First-principles data

rhombohedral Cu3NbTe3S (space group R3m) by r2SCAN+rVV10 and r2SCAN -> electron Frohlich coupling 0.102, electron polaron binding 2.6 meV, electron polaron mass 1.0 m_e, hole Frohlich coupling 0.063, hole polaron binding 1.6 meV, hole polaron mass 0.39 m_e